DFT results

orthorhombic Ti-Cu compound TiCu₂ in Cmcm was studied in r2SCAN meta-GGA, where its electric field gradient (EFG) Vzz at titanium nuclei equals 1.92 ×10²¹ V/m², its (Vxx − Vyy)/Vzz at the Ti site equals 0.27, its unsigned quadrupole coupling constant (QCC) of Ti equals 11.4 MHz, its highest NQR transition frequency for Ti equals 2.43 MHz, its electric field gradient (EFG) Vzz at copper nuclei equals 1.51 ×10²¹ V/m² and its (Vxx − Vyy)/Vzz at the Cu site equals 0.21.
trigonal lanthanum cobalt iridium oxide (LaCoIrO₆) in P312 was studied in r2SCAN+U, where its E_form equals -1.80 eV atom⁻¹.
Within r2SCAN+rVV10, monoclinic gallium titanium selenide (GaTiSe₃) in P2₁/m is found to have an average Ga Bader charge of 1.07 e, an average Ti Bader charge of 1.59 e and an average Se Bader charge of -0.89 e.
monoclinic Ca-Au-Ga compound Ca₆AuGa in P2₁/m was studied in r2SCAN meta-GGA, where its magnetic moment equals 0.08 Bohr magnetons per atom.